- RhPt₂Sn [P4/mmm, #123]: HSE06 volume of the unit cell (4 atoms) 62.65 Å³
- SnSbSe₄ [C2/m, #12]: r2SCAN+rVV10 cell volume 316.4 Å³, number of formula units Z 2
- Ni2Co2PtAl5 [C2/m]: PBEsol unit cell volume (20 atoms) 242.2 Å³, volume per atom 12.11 Å³
- KTl₃Pu₂Se₆ [C2/m, #12]: r2SCAN+rVV10 unit-cell volume 722.2 Å³, number of formula units Z 2, volume per atom 30.09 Å³
- Sc₂BaSnO₆ [R3, #146]: PBE cell volume V (hexagonal axes) 413.3 Å³, number of atoms in the cell 30, volume per atom 13.78 Å³
- NaLiGa₂Se₄ [I-4, #82]: LDA unit cell volume (16 atoms) 383.6 Å³
- HfNbCu [P4/nmm, #129]: r²SCAN unit cell volume (Z = 2) 102.8 Å³
- body-centered cubic elemental potassium: PBEsol (remark: doubtful) volume of the conventional unit cell 141.4 Å³, number of atoms in the cell 2
- α-quartz SiO2 [P3221]: non-SCC DFTB (tight binding) unit cell volume (9 atoms) 110.6 Å³
- TaSi₂ (tantalum disilicide) [I4/mmm, #139]: PBE unit cell volume 88.84 Å³, number of atoms in the cell 6
- Sc(HF₂)F₂ [R3, #146]: r²SCAN volume of the unit cell (hexagonal axes, 54 atoms) 958.5 Å³, volume per atom 17.75 Å³
- SbF4I [P4/nmm]: PBE+D3(BJ) cell volume V 236.3 Å³, number of formula units Z 2, volume per atom 19.69 Å³